Within r2SCAN, TaMn$_{2}$Pt$_{8}$ (space group C2/m, monoclinic) is found to have an energy above the convex hull of 90 meV atom⁻¹, a cohesive energy E$_{c}$ of 6.02 eV/atom, a density of states at the Fermi level of 0.71 per eV per atom, a bare Sommerfeld coefficient of 18.5 mJ/(mol K²), a mass density of 18.32 g cm⁻³ and a formation enthalpy with spin-orbit coupling of -0.560 eV/atom.

Cs2URu3O12 (space group #166) was studied in r2SCAN, where its energy above the convex hull equals 0.0 meV atom⁻¹, its cohesive energy E$_{c}$ equals 5.07 eV/atom, its density of states at the Fermi level equals 0.22 per eV per atom, its bare Sommerfeld coefficient equals 9.4 mJ/(mol K²), its mass density equals 5.94 g cm⁻³ and its formation enthalpy with spin-orbit coupling equals -1.768 eV/atom.

Within r2SCAN, Ba$_{6}$Ni$_{2}$In (space group Immm, orthorhombic) is found to have an energy above the convex hull of 84 meV atom⁻¹, a cohesive energy E$_{c}$ of 2.74 eV/atom, a density of states at the Fermi level of 0.83 per eV per atom, a bare Sommerfeld coefficient of 17.73 mJ/(mol K²) and a mass density of 4.79 g cm⁻³.

Ba$_{2}$Pd$_{2}$Zn (space group Immm, orthorhombic) was studied in r2SCAN, where its energy above the convex hull equals 41 meV atom⁻¹, its cohesive energy E$_{c}$ equals 3.27 eV/atom, its density of states at the Fermi level equals 0.69 per eV per atom, its bare Sommerfeld coefficient equals 8.15 mJ/(mol K²) and its mass density equals 6.88 g cm⁻³.

Within r2SCAN+U, BaMg$_{4}$Mn$_{6}$O$_{15}$ (space group Im$\bar{3}$m, cubic) is found to have an energy above the convex hull of 2 meV atom⁻¹, a density of states at the Fermi level of 0.06 per eV per atom, a bare Sommerfeld coefficient of 3.6 mJ/(mol K²) and a mass density of 4.72 g cm⁻³.

Within r2SCAN, Ba3Ag8In3 (space group C2/m) is found to have an energy above the convex hull of 35 meV atom⁻¹, a cohesive energy E$_{c}$ of 2.87 eV/atom, a density of states at the Fermi level of 0.52 per eV per atom, a bare Sommerfeld coefficient of 17.1 mJ/(mol K²) and a mass density of 7.41 g cm⁻³.

ScNi$_{2}$B$_{2}$ (space group I4/mmm, tetragonal) was studied in r2SCAN, where its energy above the convex hull equals 17 meV atom⁻¹, its cohesive energy E$_{c}$ equals 5.75 eV/atom, its density of states at the Fermi level equals 0.60 per eV per atom, its bare Sommerfeld coefficient equals 7.10 mJ/(mol K²) and its mass density equals 6.05 g cm⁻³.

Within r2SCAN, Sr$_{2}$AgPtO$_{6}$ (space group P2$_{1}$/c, monoclinic) is found to have an energy above the convex hull of 80 meV atom⁻¹, a cohesive energy E$_{c}$ of 4.40 eV/atom, a density of states at the Fermi level of 0.44 per eV per atom, a bare Sommerfeld coefficient of 10.3 mJ/(mol K²), a mass density of 7.12 g cm⁻³ and a formation enthalpy with spin-orbit coupling of -1.503 eV/atom.

VRh$_{4}$Pt$_{3}$ (space group I4/mmm, tetragonal) was studied in r2SCAN, where its energy above the convex hull equals 17 meV atom⁻¹, its cohesive energy E$_{c}$ equals 5.73 eV/atom, its density of states at the Fermi level equals 0.68 per eV per atom, its bare Sommerfeld coefficient equals 12.80 mJ/(mol K²), its mass density equals 15.37 g cm⁻³ and its formation enthalpy with spin-orbit coupling equals -0.296 eV/atom.

HfCu$_{5}$Zn$_{7}$ (space group Imm2, orthorhombic) was studied in r2SCAN, where its energy above the convex hull equals 20 meV atom⁻¹, its cohesive energy E$_{c}$ equals 2.92 eV/atom, its density of states at the Fermi level equals 0.42 per eV per atom, its bare Sommerfeld coefficient equals 12.7 mJ/(mol K²), its mass density equals 9.04 g cm⁻³ and its formation enthalpy with spin-orbit coupling equals -0.141 eV/atom.

Y2Bi2O7 (space group Fd-3m) was studied in r2SCAN, where its energy above the convex hull equals 146 meV atom⁻¹, its cohesive energy E$_{c}$ equals 5.22 eV/atom, its density of states at the Fermi level equals 0.55 per eV per atom, its bare Sommerfeld coefficient equals 14.3 mJ/(mol K²), its mass density equals 7.42 g cm⁻³ and its formation enthalpy with spin-orbit coupling equals -2.163 eV/atom.

Within r2SCAN, Cu$_{4}$SbP$_{10}$ (space group R3m, rhombohedral) is found to have an energy above the convex hull of 25 meV atom⁻¹, a cohesive energy E$_{c}$ of 3.59 eV/atom, a density of states at the Fermi level of 0.20 per eV per atom, a bare Sommerfeld coefficient of 6.9 mJ/(mol K²), a mass density of 4.21 g cm⁻³ and a formation enthalpy with spin-orbit coupling of -0.127 eV/atom.